formula; space group; case; method; remark; result
monoclinic AlAs2LiSi7; C2/m; -; HSE06; -; lattice thermal conductivity along the most conductive direction at 300 K from the Boltzmann transport equation with HSE06 19.52 W/m-K
monoclinic GeP2Pt2S; P2_1; temperature: 300; HSE06; -; "lattice thermal conductivity along the most conductive direction at 300 K from the Boltzmann transport equation with HSE06 46.44 W/m-K; average lattice thermal conductivity without isotope scattering at 300 K from the Boltzmann transport equation using HSE06 47.30 W/m-K; fractional four-phonon scattering rate Γ_4/Γ_tot of heat-carrying phonons at 300 K from the HSE06 Boltzmann transport equation (BTE) 2.7 %; phonon MFP at 50% of cumulative κ_L at 300 K from the HSE06 Boltzmann transport equation 265.1 nm; κ_ph(300 K) along a from HSE06 Boltzmann transport calculations 44.64 W/m-K; bb component of the lattice thermal conductivity tensor at 300 K (BTE with HSE06 force constants) 46.44 W/m-K"
SrIn2As2; P63/mmc; temperature: 300; HSE06; k-mesh untested; "lattice thermal conductivity along the most conductive direction at 300 K from the Boltzmann transport equation with HSE06 5.12 W/m-K; average lattice thermal conductivity without isotope scattering at 300 K from the Boltzmann transport equation using HSE06 4.70 W/m-K; κ_ph(300 K) along a from HSE06 Boltzmann transport calculations 5.12 W/m-K; bb component of the lattice thermal conductivity tensor at 300 K (BTE with HSE06 force constants) 5.12 W/m-K; c-axis κ_l at T = 300 K obtained by solving the BTE at the HSE06 level 3.83 W/m-K"
monoclinic Al4O8Si; C2/m; -; HSE06; -; lattice thermal conductivity along the most conductive direction at 300 K from the Boltzmann transport equation with HSE06 42.67 W/m-K
Sr6Ni5O15; R32; temperature: 300; HSE06; without scattering by spins; "lattice thermal conductivity along the most conductive direction at 300 K from the Boltzmann transport equation with HSE06 2.78 W/m-K; average lattice thermal conductivity without isotope scattering at 300 K from the Boltzmann transport equation using HSE06 2.04 W/m-K; κ_ph(300 K) along a from HSE06 Boltzmann transport calculations 1.67 W/m-K; bb component of the lattice thermal conductivity tensor at 300 K (BTE with HSE06 force constants) 1.67 W/m-K; c-axis κ_l at T = 300 K obtained by solving the BTE at the HSE06 level 2.78 W/m-K"
calcite-type BGaO3; -; -; HSE06; -; lattice thermal conductivity along the most conductive direction at 300 K from the Boltzmann transport equation with HSE06 15.87 W/m-K